Simulation summary

1. InAl₃P₂Sb₂ (No. 5), on the lattice of InGa3P2Sb2: r²SCAN lowest optical phonon at the zone centre (negative if imaginary) 74.49 cm⁻¹